DFT results

Compound & Space group & Method & Psp [μC cm⁻²] & Ferroelectric switching barrier (upper bound) [meV/atom] & Upper bound to the double-well depth of the polar distortion [meV/atom] & Upper bound on the ideal switching field [MV/cm] & E_nonpolar − E_polar [meV/atom] \\
\hline
ZnIn2S4 & P63mc & r2SCAN+rVV10 & 21.1 & 25.8 & 25.8 & 29.8 & 25.8 \\